Compound & Symmetry & Method & ω$_{max}$(Γ) with LO–TO splitting [cm⁻¹] & Refractive index for light polarised along the slowest principal axis \\
\hline
Al$_3$VO$_6$ & R3, #146 & r²SCAN+U, with HSE06's ε∞ & 859 & 1.89 \\